antiperovskite La3AlN (space group Pm-3m) | PBEsol | ħω_p (directional average): 3.783 eV | direction-averaged ρλ: 17.80 10⁻¹⁶ Ω m² | isotropic Poisson ratio (VRH): 0.239 | longitudinal sound velocity vl (polycrystalline): 4.691 km/s | polycrystalline shear wave velocity: 2.746 km/s | Debye temperature (elastic): 308.3 K
NbWMo2 (space group Fm-3m) | PBEsol | ħω_p (directional average): 7.703 eV | direction-averaged ρλ: 7.047 10⁻¹⁶ Ω m² | isotropic Poisson ratio (VRH): 0.305 | longitudinal sound velocity vl (polycrystalline): 5.909 km/s | polycrystalline shear wave velocity: 3.132 km/s | Debye temperature (elastic): 414.8 K